{"compound": "TiAu2", "space_group": "I4/mmm, no. 139", "method": "r2SCAN", "volume of the conventional unit cell (Z = 2) [Å³]": 101.2, "volume per atom [Å³]": 16.87}
{"compound": "Sr3CaHf4O12", "space_group": "Pm", "method": "HSE06", "volume of the conventional unit cell [Å³]": 268.6, "number of formula units Z": 1, "volume per atom [Å³]": 13.43}
{"compound": "SrCaY2Au4Zn4", "space_group": "C2/m, no. 12", "method": "r2SCAN", "volume of the conventional unit cell [Å³]": 533.0, "number of formula units Z": 2, "volume per atom [Å³]": 22.21}
{"compound": "HfNi4S4", "space_group": "I-42m, no. 121", "method": "PBEsol", "volume of the conventional unit cell [Å³]": 288.6, "number of atoms in the cell": 18}
{"compound": "Mg2HgIn2Sn", "space_group": "Pm", "method": "MACE-MPA-0 (machine-learned potential)", "volume of the conventional unit cell [Å³]": 295.3, "number of atoms in the cell": 12, "volume per atom [Å³]": 24.61}
{"compound": "anatase-type SnO2", "space_group": "I41/amd, no. 141", "method": "HSE06", "volume of the conventional unit cell (Z = 4) [Å³]": 162.3}
{"compound": "Sr2Ca3Mn3O12", "space_group": "I4mm, no. 107", "method": "r2SCAN", "volume of the conventional unit cell (40 atoms) [Å³]": 495.6}
{"compound": "Ga4AlN5", "space_group": "I-4, no. 82", "method": "LDA", "volume of the conventional unit cell [Å³]": 218.6, "number of formula units Z": 2}
{"compound": "Co5Pd4Ni", "space_group": "P3m1, no. 156", "method": "EAM (force field)", "volume of the conventional unit cell [Å³]": 128.0, "number of atoms in the cell": 10, "volume per atom [Å³]": 12.80}
{"compound": "LaRu2GeSi", "space_group": "I4mm, no. 107", "method": "SevenNet-0 (machine-learned potential)", "volume of the conventional unit cell [Å³]": 185.8, "number of formula units Z": 2}
{"compound": "Na2VO3", "space_group": "Pnma, no. 62", "method": "r2SCAN", "volume of the conventional unit cell [Å³]": 290.6, "number of formula units Z": 4}
{"compound": "AtIBr2", "space_group": "Cmc21", "method": "rVV10", "volume of the conventional unit cell [Å³]": 628.8, "number of formula units Z": 4}
{"compound": "Cs2Ag2TiSe4", "space_group": "C222, no. 21", "method": "r2SCAN+rVV10", "volume of the conventional unit cell (Z = 2) [Å³]": 541.3}
{"compound": "YbInGa", "space_group": "P63mc, no. 186", "method": "r2SCAN", "volume of the conventional unit cell (6 atoms) [Å³]": 138.9}
{"compound": "CsPrBr4", "space_group": "P4/nbm, no. 125", "method": "r2SCAN+rVV10", "volume of the conventional unit cell [Å³]": 422.3, "number of formula units Z": 2}
{"compound": "In3GaP3As", "space_group": "P1, no. 1", "method": "PBEsol", "volume of the conventional unit cell (8 atoms) [Å³]": 197.3, "volume per atom [Å³]": 24.66}